Computed values

MnWSi₂ [Amm2, #38] was studied in PET-OMat-S (machine-learned potential), where its unit cell volume equals 104.8 Å³, its number of formula units Z equals 2 and its volume per atom equals 13.11 Å³.